Simulation summary

## La5Ru2Au (space group I4/mcm)
r²SCAN results
permittivity at 633 nm (ε1): -7.3
permittivity at 633 nm (ε2): 23

## V<sub>2</sub>Ru<sub>5</sub>Ge (space group Pbam)
r²SCAN results
permittivity at 633 nm (ε1): 9.8
permittivity at 633 nm (ε2): 51